Computed values

KAmPo2 (space group #166) was studied in HSE06, where its computed bandgap energy equals 0.0 eV.
Within HSE06, PtO(PO4) (space group C2/c) is found to have a computed bandgap energy of 0.0 eV.
Sc8RuZn2 (space group #12) was studied in r2SCAN, where its total magnetic moment per atom equals 0.1 μB/atom.
Sr3Mg7Ga4 (space group #12) was studied in r2SCAN, where its mass density equals 3.37 g cm⁻³, its energy above the convex hull of competing phases equals 18 meV/atom, its crystal binding energy relative to isolated atoms equals 2.34 eV per atom and its DOS(EF) equals 0.47 per eV per atom.
Within HSE06, CuMg2InSe4 (space group #31) is found to have a computed bandgap energy of 1.9 eV.
BeIn2O4 (space group #62) was studied in strained cells' stresses (r2SCAN), where its P-wave modulus M as provided to AMSET equals 248 GPa.
In0.25Al0.75As0.1875P0.8125/AlAs0.75P0.0625Sb0.1875 on GaAs(001) was studied in HSE06+SOC, where its CBO (AlAs0.75P0.0625Sb0.1875 − In0.25Al0.75As0.1875P0.8125) equals 0.028 eV, its VBO (In0.25Al0.75As0.1875P0.8125 − AlAs0.75P0.0625Sb0.1875) equals -0.553 eV, its computed energy gap of In0.25Al0.75As0.1875P0.8125 equals 2.043 eV and its computed energy gap of AlAs0.75P0.0625Sb0.1875 equals 1.518 eV.
P213 RuSi(100) on P42/mnm SnO2(100), fit 2 was studied in r2SCAN+rVV10 with HSE06 band edges, where its VBO (RuSi − SnO2) equals 3.17 eV and its CBO (RuSi − SnO2) equals 1.02 eV.